formula  space group  method  bare plasma frequency ω_pl [eV]  r.m.s. Fermi speed [×10⁵ m/s]  electrical resistivity times electron MFP [×10⁻¹⁶ Ω m²]  smallest principal plasma frequency [eV]  highest plasma frequency ω_p in any direction [eV]  figure of merit ρλ along the optimal transport axis [×10⁻¹⁶ Ω m²]
Zr6ZnSn2  P-62m  r2SCAN  2.88  2.73  17.2  1.95  4.15  8.32
CsGa2Bi2  I4/mmm  r²SCAN+rVV10  3.66  11.5  42.6  0.51  4.47  28.6